Simulation summary

## BeSnP2 in P3m1
r2SCAN results
cell volume V (Z = 1): 73.68 Å³
volume per atom: 18.42 Å³

## LaRhSiN in P4/nmm
r²SCAN+SOC results
cell volume (Z = 2): 131.4 Å³
volume per atom: 16.43 Å³

## WMo3 in P4/nmm
PBEsol results
unit cell volume (8 atoms): 123.4 Å³

## HfAu5Al in P4/mmm
LDA results
cell volume V (7 atoms): 122.6 Å³

## NaNO3 in R32
PET-MAD-S 1.6 (machine-learned potential) results
volume of the conventional unit cell (hexagonal axes, Z = 3): 188.1 Å³
volume per atom: 12.54 Å³

## La2CoO4 in I4/mmm
PBEsol results
cell volume (Z = 2): 179.7 Å³
volume per atom: 12.83 Å³

## As2Se3 in P-3m1
r²SCAN+rVV10 results
cell volume V (Z = 1): 117.0 Å³

## ZrMnSi2 in Immm
r2SCAN results
unit cell volume: 711.4 Å³
number of formula units Z: 12

## Ca2FeN2 in C2/m
PET-OMat-S (machine-learned potential) results
remark: not the ground state
unit cell volume (20 atoms): 308.1 Å³
volume per atom: 15.41 Å³

## WC-type VN
GFN1-xTB (tight binding) results
cell volume V (2 atoms): 15.58 Å³

## purple gold (AuAl2)
rSCAN results
volume of the conventional unit cell: 218.1 Å³
number of formula units Z: 4

## YTi2Co in P2_1/m
r2SCAN results
unit cell volume (8 atoms): 149.1 Å³
volume per atom: 18.63 Å³

## TiNiSn in P6_3/mmc
r2SCAN results
cell volume V: 94.45 Å³
number of atoms in the cell: 6

## Cu3Au-type PdAu3
MACE-MPA-0 (machine-learned potential) results
cell volume V: 69.37 Å³
number of atoms in the cell: 4
volume per atom: 17.34 Å³

## HfBeSi in P63/mmc
r2SCAN results
unit-cell volume (6 atoms): 84.00 Å³

## TiO(CO3) in P-1
r²SCAN+rVV10 results
cell volume: 129.5 Å³
number of formula units Z: 2